DFT results

[HSE] AgBiCr2O8 (I-4), (112) surface, ending in O over O, O and O, from the bulk band edges: surface ionization energy = 8.00 eV
[r²SCAN] Sr2ZrOsO6 (C2/m): nearest neighbours (Os–O) = 1.99 Å, nearest neighbours (Zr–O) = 2.08 Å, nearest neighbours (Sr–O) = 2.57 Å
[r2SCAN with HSE06 band edges] monoclinic AlNbO4 (C2/m), magnesium dopant on an aluminum site, in the growth that favours it most (remark: further charges may be stable): formation energy with Fermi level in mid gap = 1.16 eV
[r2SCAN+U] Ba5Fe3F19 (I4/m): gap slope with pressure = -74.5 meV/GPa, calculated gap slope with log volume = 3.99 eV, calculated least direct gap slope with log volume = 4.01 eV, log moment slope with log volume = 0.01, hydrostatic bulk modulus = 53.5 GPa
[r2SCAN with HSE06 band edges] lisiguangite (BiCuPtS3), bismuth interstitial, in the growth that favours it most (remark: further charges may be stable): formation energy with Fermi level at valence band top (charge 0) = 3.26 eV
[r²SCAN] ScRhB4 (Cmmm): mean Bader basin volume (Sc) = 9.5 Å³, mean Bader basin volume (Rh) = 13.9 Å³, mean Bader basin volume (B) = 8.3 Å³
[r²SCAN] V3Zn4 (P63/m): formation energy = -0.02 eV per atom
[r²SCAN] VGe2 (I4/mmm): reflectance at 589 nm = 53.28 %, refractive index at 589 nm = 4.857, refractive index at 193 nm = 1.447, extinction coefficient at 193 nm = 3.290